Simulation summary

| Compound | Symmetry | Functional | Remark | Energy of mixing from FeCoPd2P2 and FeCoPd2As2 in the P-4m2 structure [meV/atom] |
|---|---|---|---|---|
| Fe2Co2Pd4As3P | No. 42 | AM05 | doubtful: it includes the strain energy of another functional's geometry | -13.74 |